[r2SCAN] monoclinic Cu2SiS3: energy of the nonpolar reference structure relative to the polar phase = 96.1 meV atom⁻¹
[r2SCAN] KNO2 in Cm: energy of the nonpolar reference structure relative to the polar phase = 1232 meV atom⁻¹